Calculated properties

- triclinic SO3Cl5P (P1): r²SCAN+D4 ΔHf -0.9 eV atom⁻¹
- body-centered tetragonal In, at a pressure of 2 GPa: PBEsol compression modulus 55 GPa [expt.: In (I4/mmm) at ambient pressure: bulk modulus = 41 GPa (298 K)]
- Si2GeSn (Fmm2), -1.5% uniaxial strain along [010]: r2SCAN unit-cell parameter a 4.059 Å, cell length b 9.561 Å, lattice constant c 10.39 Å, crystal density 4.077 g/cm3, ⟨dNN⟩ 2.443 Å, shortest Si nearest-neighbour distance 2.382 Å
- tetragonal MoW2O6 (P4_2/mnm), transition: Curie: PBE+U linear response θCW (linear response) 376 K, magnon band width W_mag (linear-response method) 366 meV
- AuBe5-type Cu5Zr: r2SCAN crystal density 8.55 g/cm3, E_coh per atom 4.33 eV atom⁻¹, DOS at EF 0.63 per eV per atom
- trigonal Ti2HfCN2 (P-3m1): PET-OMat-S (machine-learned potential) mean atomic volume 11 Å³/atom
- orthorhombic LiBO2 (P2_12_12_1), gap: HSE06, wavelength: 193, thickness: 500: r²SCAN with independent particles and HSE06's gap, at long wavelengths index of refraction n(λ → ∞) at the independent-particle level 1.64, independent-particle birefringence Δn in the long-wavelength limit 0.004
- orthorhombic TlI, sheet, 2 monolayers: r²SCAN+rVV10 cleavage energy 0.4 J/m2